First-principles data

1. VWCr2 (space group Fm-3m): r²SCAN reflectance at 450 nm 57 %, reflectance at 550 nm 60 %, reflectance at 633 nm 57 %, reflectance at 650 nm 57 %
2. CaIrZn11 (space group C2/m): r²SCAN reflectance at 450 nm 59 %, reflectance at 550 nm 63 %, reflectance at 633 nm 67 %, reflectance at 650 nm 69 %
3. IrPt2Ag (space group R-3m): r²SCAN reflectance at 450 nm 68 %, reflectance at 550 nm 71 %, reflectance at 633 nm 72 %, reflectance at 650 nm 73 %
4. TiMnCoGa (space group Pmmm): r²SCAN reflectance at 450 nm 54 %, reflectance at 550 nm 54 %, reflectance at 633 nm 55 %, reflectance at 650 nm 55 %
5. Ag3TiS4 (space group I-42m): r²SCAN reflectance at 450 nm 30 %, reflectance at 550 nm 27 %, reflectance at 633 nm 22 %, reflectance at 650 nm 21 %
6. HfRuAl3 (space group Pm-3m): r²SCAN reflectance at 450 nm 48 %, reflectance at 550 nm 50 %, reflectance at 633 nm 53 %, reflectance at 650 nm 54 %
7. MgNi6Zn5 (space group Immm): r²SCAN reflectance at 450 nm 44 %, reflectance at 550 nm 56 %, reflectance at 633 nm 62 %, reflectance at 650 nm 63 %
8. Ca2Ru2Ga3 (space group C2/m): r²SCAN reflectance at 450 nm 41 %, reflectance at 550 nm 50 %, reflectance at 633 nm 54 %, reflectance at 650 nm 55 %
9. HfNi4As2 (space group P4_2/mnm): r²SCAN reflectance at 450 nm 43 %, reflectance at 550 nm 45 %, reflectance at 633 nm 45 %, reflectance at 650 nm 46 %
10. RbNa2Ge17 (space group Fd-3m): r²SCAN reflectance at 450 nm 47 %, reflectance at 550 nm 41 %, reflectance at 633 nm 32 %, reflectance at 650 nm 30 %
11. Mg2Ir3Si (space group R-3m): r²SCAN reflectance at 450 nm 54 %, reflectance at 550 nm 56 %, reflectance at 633 nm 57 %, reflectance at 650 nm 57 %
12. Sr2Pt3Zn5 (space group Ibam): r²SCAN reflectance at 450 nm 52 %, reflectance at 550 nm 63 %, reflectance at 633 nm 64 %, reflectance at 650 nm 64 %